When PdMnSb6 (C2/m) is calculated with r2SCAN meta-GGA, the volume is 26.9 Å³ per atom.

When ScBiSe3 (Cm) is calculated with r²SCAN+D3(BJ)-ATM, the volume is 26.5 Å³ per atom.

We ran r2SCAN meta-GGA on P2SeS4 (C2) and found that its volume is 26.0 Å³ per atom.

When PtPd4CoTiSc (P4/mmm) is calculated with r2SCAN meta-GGA, the volume is 14.8 Å³ per atom.

When V4Cr3Al (P4/mmm) is calculated with r2SCAN meta-GGA, the volume is 13.0 Å³ per atom.

When BaSrO2 (P-3m1) is calculated with HSE06 hybrid DFT, the volume is 18.6 Å³ per atom.

We ran r²SCAN+rVV10 on PuTlI4 (C2/m) and found that its volume is 44.4 Å³ per atom.

We ran r²SCAN+rVV10 on C6Te2F12 (P2_1/c) and found that its volume is 13.7 Å³ per atom.